{"formula": "Sb₃Sr on an a-HfSiO₄ substrate", "xc": "r²SCAN", "remark": "a learned potential made the glass", "work function of the separated electrode [eV]": 2.495, "work of separation W_sep without relaxation [J/m^2]": 1.277}